{"formula": "HgIn2Se4 (mercury indium selenide)", "sg": "P-42m", "xc": "DFT (PBEsol)", "volume of the conventional unit cell (7 atoms) [Å³]": 198.0}
{"formula": "KAu (potassium auride)", "sg": "Cmcm", "xc": "DFT (r2SCAN)", "volume of the conventional unit cell (Z = 4) [Å³]": 258.4, "volume per atom [Å³]": 32.29}
{"formula": "Mg3Sb2 (trimagnesium diantimonide)", "sg": "Pn-3m", "xc": "SevenNet-0 (machine-learned potential)", "volume of the conventional unit cell (Z = 2) [Å³]": 292.1}
{"formula": "AlGa4AsP4", "sg": "Imm2", "xc": "PET-OMat-S (machine-learned potential)", "volume of the conventional unit cell (20 atoms) [Å³]": 428.4}
{"formula": "AlGa2InP4", "sg": "I-4", "xc": "PET-OMat-S (machine-learned potential)", "volume of the conventional unit cell (16 atoms) [Å³]": 354.0}
{"formula": "omega-elemental tantalum", "xc": "PET-OMat-S (machine-learned potential)", "volume of the conventional unit cell (3 atoms) [Å³]": 55.97}
{"formula": "SrMgO2", "sg": "Pnma", "xc": "DFT (r2SCAN)", "volume of the conventional unit cell [Å³]": 221.0, "number of formula units Z": 4}
{"formula": "Mn6NdSiGe5", "sg": "P-6m2", "xc": "DFT (PBE)", "volume of the conventional unit cell (13 atoms) [Å³]": 188.8, "volume per atom [Å³]": 14.52}
{"formula": "α-cristobalite silicon(IV) oxide", "sg": "P4_12_12", "xc": "PET-OMAD-S (machine-learned potential)", "volume of the conventional unit cell [Å³]": 178.2, "number of atoms in the cell": 12}
{"formula": "LuCsTe2", "sg": "R-3m", "xc": "AM05", "volume of the conventional unit cell (hexagonal axes, Z = 3) [Å³]": 442.6, "volume per atom [Å³]": 36.88}
{"formula": "Mg4La2PtAg", "sg": "Amm2", "xc": "hybrid DFT (HSE06)", "volume of the conventional unit cell [Å³]": 391.5, "number of formula units Z": 2}
{"formula": "BiTiRuO6", "sg": "P312", "xc": "DFT (r2SCAN)", "volume of the conventional unit cell [Å³]": 113.7, "number of formula units Z": 1}